## GaNaK₂I₄ (#10)
HSE03 results
calculated direct gap Eg,dir: 3.705 eV

## ordered InSe₀.₂₅S₀.₇₅ (#31)
r2SCAN + SOC results
remark: The undoped crystal's own electrons and holes change the coefficient by 10 μV/K or more up to 10¹⁸ per cm³ at 900 K, and the second set's often at heavier doping and lower temperature too. Those values hang on the gap, and on giving electrons and holes the same relaxation time. r2SCAN usually makes a gap too narrow. HSE06 gives these bands a gap of 1.48 eV
intrinsic electrical conductivity divided by the relaxation time at 600 K: 0.00016 ×10¹⁸ per Ω m s
intrinsic electrical conductivity divided by the relaxation time at 900 K: 0.011 ×10¹⁸ per Ω m s

## Sc₆SiTe₃Se₂ (#12)
r²SCAN results
shortest Sc–Si distance: 2.61 Å
shortest Sc–Se distance: 2.76 Å
shortest Sc–Te distance: 2.95 Å

## PtRaH₃ (#15)
DD-r2SCANH with spin-orbit coupling results
DD-r2SCANH minimum direct gap minus fundamental gap: 0.66 eV

## GaSr₃N₃ (#160)
HSE06 results
calculated minimum direct band gap: 1.98 eV
calculated Eg (with SOC): 1.92 eV

## ordered Ge₀.₇₅Si₀.₂₅O₂ (#154)
r²SCAN results
maximum longitudinal piezoelectric stress coefficient: 0.23 C m⁻²
maximum longitudinal piezoelectric strain coefficient: 5.0 pC/N
maximum shear piezoelectric response d_shear: 10.2 pC/N
magnitude of the hydrostatic piezoelectric coefficient dh: 0.0 pC/N
max. longitudinal piezo voltage constant g: 97.8 mV m/N
largest electromechanical coupling k_t²: 1.7 %

## C₁₀H₁₆B₂Cl₆P₂ (#36)
r2SCAN+rVV10 results
distance to the convex hull: 35 meV/atom
E_coh: 4.34 eV atom⁻¹
crystal density: 1.55 g cm⁻³

## Sc₂S₃ (#70)
HSE06 + SOC results
intrinsic electrical conductivity divided by the relaxation time at 900 K: 4.8e-05 ×10¹⁸ per Ω m s

## film of tetragonal YSi₂(001) on cubic LaS(100)
r2SCAN+rVV10 results
W_sep: 1.36 J/m2
closest atomic contact across the interface: 2.87 Å
contact potential difference Φ(YSi₂) − Φ(LaS): 2.48 eV

## PrSi (#62)
r²SCAN results
mean ε2 over 800–2500 nm (interband only, no Drude term): 18

## MoVSb₄ (#8)
r²SCAN results
main component Vzz of the EFG tensor at V: 2.97 ×10²¹ V/m²
asymmetry parameter η of the V EFG tensor: 0.98
magnitude of the V quadrupole coupling constant: 3.73 MHz
highest-frequency V NQR line: 0.716 MHz
main component Vzz of the EFG tensor at Mo: 6.18 ×10²¹ V/m²
asymmetry parameter η of the Mo EFG tensor: 1

## SbOF₃ (#2)
r2SCAN + SOC results
spin-orbit-induced spin splitting in the valence band: 0.00 meV
VB spin-splitting coefficient α: 0.00 eV Å
conduction-electron spin splitting: 0.00 meV
CB spin-splitting coefficient α: 0.00 eV Å